{"formula": "La5 Na3 Sb6", "sg": "R3, rhombohedral", "xc": "r²SCAN+rVV10", "unit cell volume (hexagonal axes) [Å³]": 1363, "number of formula units Z": 3}
{"formula": "Hg2 Li1 S4 Tl1", "sg": "I4̄2m, tetragonal", "xc": "HISS", "unit cell volume [Å³]": 389.2, "number of formula units Z": 2, "volume per atom [Å³]": 24.33}
{"formula": "K2MoO4", "sg": "I-42d", "xc": "r2SCAN", "unit cell volume (28 atoms) [Å³]": 618.2}
{"formula": "Cd1 Pb2 Sn1 Te4", "sg": "R3m, rhombohedral", "xc": "PBEsol", "unit cell volume (hexagonal axes) [Å³]": 747.3, "number of atoms in the cell": 24, "volume per atom [Å³]": 31.14}